## okayamalite (Ca₂SiB₂O₇), at 600 K
r²SCAN results
cubic forces at classical thermal displacements percent of harmonic: 17
four phonon percent of heat carrying phonons scattering: 9
tunnelling percent of conductivity: 22

## PbB₄O₇ (Pmn2₁), point defect Bi_Pb
r²SCAN with HSE06 band edges results
remark: further charges may be stable
transition level above valence band (+1/0): 4.28 eV
transition level below conduction band (+1/0): 1.35 eV
transition level above valence band (0/-1): 4.99 eV
transition level below conduction band (0/-1): 0.64 eV

## Sc₂CS (R3̄m)
Boltzmann equation in r²SCAN results
share of the lattice thermal conductivity that is tunnelling between modes at 300 K by the Boltzmann equation in r2SCAN: 0.80 %
mean width of the phonons, as a share of their frequency, at 300 K by the Boltzmann equation in r2SCAN: 1.12 %

## ordered GeTe₀.₂₅Se₀.₇₅ (R3m)
r²SCAN+rVV10 results
density: 5.56 g/cm³
energy above competing phases: 65 meV/atom
cohesive energy: 3.49 eV/atom

## RhNb₂Si₂ (P4/mbm)
r²SCAN results
volume: 14.9 Å³ per atom

## HfMgBi₂O₆ (P2₁/c)
r²SCAN results
mean on site force constant (Bi): 179 N/m
mean on site force constant (Mg): 135 N/m
mean on site force constant (Hf): 333 N/m
mean on site force constant (O): 149 N/m

## AgCs₆Br₅ (C2/m)
r²SCAN+rVV10 results
energy above hull: 78 meV/atom
cohesive energy: 2.91 eV/atom
density: 3.78 g/cm³

## Ba8AuAs5 (I-4)
r²SCAN+rVV10 results
formation energy: -1.32 eV per atom

## Bi2W2O9 (Pbcn), Pb on Bi's site
r²SCAN with HSE06 band edges results
emission width at 300 K (electron capture at charge 0): 0.60 eV

## Ca₂Si₅N₈ (P2₁)
r²SCAN results
electron density of states mass: 0.85 m_e
effective density of conduction states at 300 K: 2e+19 per cm³
distance to the next conduction band: 0.22 eV
hole mass: 2.8 m_e
hole density of states mass: 5.0 m_e
effective density of valence states at 300 K: 2.8e+20 per cm³

## Cs₂SiSe₄ (C2/m)
HSE06 results
calculated band gap: 2.88 eV

## PdPtSi (F4̄3m)
MS-PBEl results
formation energy: -0.71 eV per atom

## Zr₂LiN₃ (Cmcm)
strained cells' stresses (r²SCAN) results
longitudinal modulus, as AMSET was given it: 199 GPa

## MgBi₂Te₄ (R3̄m)
r²SCAN+rVV10 shifted to the HSE06 gap results
refractive index at long wavelengths: 4.09
electronic permittivity: 16.7
refractive index at 589 nm: 6.36
birefringence at long wavelengths: 0.072
birefringence at 589 nm: 0.003
onset of direct absorption at 1 per μm: 1.53 eV

## CuMg₄Li₃ (P4/mmm)
r²SCAN results
formation energy: -0.05 eV per atom

## AuPd₂Nb (Pm)
r²SCAN results
formation energy: -0.34 eV per atom